DFT results

## TlIn3S5 [C2/m, No. 12], evaluated at temperature T = 300 K
r²SCAN results
lattice thermal conductivity (κl) along [100]: 0.48 W/(m K)
phonon thermal conductivity along b: 1.2 W/(m K)
κL along c: 0.62 W/(m K)

## K2PaSe3 [C2/m, No. 12], evaluated at temperature T = 600 K
r²SCAN+rVV10 results
lattice thermal conductivity (κl) along [100]: 1.2 W/(m K)
phonon thermal conductivity along b: 1.0 W/(m K)
κL along c: 0.70 W/(m K)

## SrYAgSe3 [P21/m, No. 11], evaluated at temperature T = 600 K
r²SCAN+rVV10 results
lattice thermal conductivity κL: 0.81 W/(m K)
phonon thermal conductivity of the isotopically pure crystal: 0.81 W/(m K)
phonon thermal conductivity κph in grains of size 100 nm: 0.69 W/(m K)
thermal diffusivity α (lattice only): 0.51 mm²/s
volumetric heat capacity at constant volume: 1.58 MJ/(m³ K)
heat-capacity-weighted anharmonic phonon linewidth as a percentage of frequency: 7.1

## Ta2Co2AlSb [I-42d], at 300 K
r²SCAN results
lattice thermal conductivity (κl) along [100]: 18 W/(m K)
phonon thermal conductivity along b: 18 W/(m K)
κL along c: 16 W/(m K)

## BaLa2PtO5 [P4/mbm, No. 127], evaluated at temperature T = 300 K
r²SCAN results
lattice thermal conductivity κL: 2.6 W/(m K)
phonon thermal conductivity of the isotopically pure crystal: 2.6 W/(m K)
phonon thermal conductivity κph in grains of size 100 nm: 2.2 W/(m K)
thermal diffusivity α (lattice only): 1.2 mm²/s
volumetric heat capacity at constant volume: 2.25 MJ/(m³ K)
heat-capacity-weighted anharmonic phonon linewidth as a percentage of frequency: 3.0

## Nd2MoO4(SeO3)2 [P-1, No. 2], evaluated at temperature T = 600 K
r²SCAN results
lattice thermal conductivity (κl) along [100]: 1.6 W/(m K)
phonon thermal conductivity along b: 1.7 W/(m K)
κL along c: 1.3 W/(m K)

## titanite-type CaGe2O5 [C2/c], at 600 K
r²SCAN results
lattice thermal conductivity (κl) along [100]: 3.7 W/(m K)
phonon thermal conductivity along b: 3.5 W/(m K)
κL along c: 3.6 W/(m K)

## SrMg2Al2N4 [Cm, No. 8], evaluated at temperature T = 600 K
r²SCAN results
lattice thermal conductivity (κl) along [100]: 5.2 W/(m K)
phonon thermal conductivity along b: 8.8 W/(m K)
κL along c: 5.1 W/(m K)

## Ca2MnWO6 [R3, No. 146], evaluated at temperature T = 600 K
r²SCAN+U results
lattice thermal conductivity κL: 2.2 W/(m K)
phonon thermal conductivity of the isotopically pure crystal: 2.2 W/(m K)
phonon thermal conductivity κph in grains of size 100 nm: 1.9 W/(m K)
thermal diffusivity α (lattice only): 0.71 mm²/s
volumetric heat capacity at constant volume: 3.13 MJ/(m³ K)
heat-capacity-weighted anharmonic phonon linewidth as a percentage of frequency: 7.3

## Sr4SnTe5 [I4, No. 79], evaluated at temperature T = 300 K
r²SCAN+rVV10 results
lattice thermal conductivity (κl) along [100]: 2.9 W/(m K)
phonon thermal conductivity along b: 2.9 W/(m K)
κL along c: 3.4 W/(m K)

## Zn2MnO4 [P4322, No. 95], evaluated at temperature T = 300 K
r²SCAN+U results
lattice thermal conductivity κL: 12 W/(m K)
phonon thermal conductivity of the isotopically pure crystal: 12 W/(m K)
phonon thermal conductivity κph in grains of size 100 nm: 4.9 W/(m K)
thermal diffusivity α (lattice only): 4.0 mm²/s
volumetric heat capacity at constant volume: 3.05 MJ/(m³ K)
heat-capacity-weighted anharmonic phonon linewidth as a percentage of frequency: 1.8

## MgZrPd2Bi2 [I-42d, No. 122], evaluated at temperature T = 300 K
r²SCAN results
remark: metallic, and in good metals electrons carry most of the heat; the lattice part leaves out scattering by electrons, so may be too high
lattice thermal conductivity κL: 4.9 W/(m K)
phonon thermal conductivity of the isotopically pure crystal: 4.9 W/(m K)
phonon thermal conductivity κph in grains of size 100 nm: 2.6 W/(m K)
thermal diffusivity α (lattice only): 2.8 mm²/s
volumetric heat capacity at constant volume: 1.76 MJ/(m³ K)
heat-capacity-weighted anharmonic phonon linewidth as a percentage of frequency: 0.97

## ZnInGaTe4 [I-4, No. 82], evaluated at temperature T = 600 K
r²SCAN+rVV10 results
lattice thermal conductivity κL: 2.0 W/(m K)
phonon thermal conductivity of the isotopically pure crystal: 2.0 W/(m K)
phonon thermal conductivity κph in grains of size 100 nm: 1.3 W/(m K)
thermal diffusivity α (lattice only): 1.5 mm²/s
volumetric heat capacity at constant volume: 1.28 MJ/(m³ K)
heat-capacity-weighted anharmonic phonon linewidth as a percentage of frequency: 2.5

## Ca3GaN3 [Cmcm, No. 63], evaluated at temperature T = 300 K
r²SCAN results
lattice thermal conductivity κL: 5.4 W/(m K)
phonon thermal conductivity of the isotopically pure crystal: 5.5 W/(m K)
phonon thermal conductivity κph in grains of size 100 nm: 3.8 W/(m K)
thermal diffusivity α (lattice only): 2.5 mm²/s
volumetric heat capacity at constant volume: 2.15 MJ/(m³ K)
heat-capacity-weighted anharmonic phonon linewidth as a percentage of frequency: 2.1

## Cu2InGaSe4 [I-42m], at 300 K
r²SCAN results
lattice thermal conductivity (κl) along [100]: 7.2 W/(m K)
phonon thermal conductivity along b: 7.2 W/(m K)
κL along c: 6.3 W/(m K)

## CuGaAlO4 [P4122, No. 91], evaluated at temperature T = 300 K
r²SCAN results
lattice thermal conductivity κL: 15 W/(m K)
phonon thermal conductivity of the isotopically pure crystal: 15 W/(m K)
phonon thermal conductivity κph in grains of size 100 nm: 7.1 W/(m K)
thermal diffusivity α (lattice only): 5.0 mm²/s
volumetric heat capacity at constant volume: 3.08 MJ/(m³ K)
heat-capacity-weighted anharmonic phonon linewidth as a percentage of frequency: 1.6